Formula & Symmetry & Case & Functional & θ$_{D}$ from elastic constants [K] \\
\hline
InAuPt & Imma & - & DFT (PBEsol) & 232.9 \\
MoAs$_{2}$ & C2/m & under 20 GPa pressure & r2SCAN meta-GGA & 500.8 \\
AlInSc$_{2}$N$_{4}$ & P2/m & - & SG4 & 728.0 \\
Co$_{2}$YbO$_{4}$ & P2/m & - & PET-OMat-S (machine-learned potential) & 397.4 \\
ScSb2InO6 & R3 & - & DFT (PBEsol) & 306.6 \\
La2Pt2Zn & Immm & - & r2SCAN meta-GGA & 191.5 \\
MgRb$_{2}$C$_{2}$O$_{6}$ & R$\bar{3}$m & - & DFT (PBEsol) & 370.2 \\
BaN2Ti & P4/nmm, No. 129 & - & DFT (PBEsol) & 390.2 \\
Cu$_{3}$Pt$_{5}$ & Cmmm & - & r2SCAN meta-GGA & 278.9 \\
Ru$_{4}$Ca$_{4}$BC$_{3}$ & I4mm & - & r2SCAN meta-GGA & 366.0 \\
In$_{3}$MnSr & Pm$\bar{3}$m & - & SevenNet-l3i5 (machine-learned potential) & 122.2 \\